Calculated properties

Formula	Symmetry	Theory	Remark	Volumetric mass density [g/cm3]	expt.
YSi2	P6/mmm	r²SCAN	elastically unstable	4.20	density 4.265 g/cm³ (hexagonal, X-ray)